RaAm(CO3)2F (R-3m, no. 166); r²SCAN; Am-projected spin moment magnitude from a calculation with spin-orbit coupling: 5.27 μB; total spin moment M_spin with spin–orbit coupling (SOC): 5.83 μB per formula unit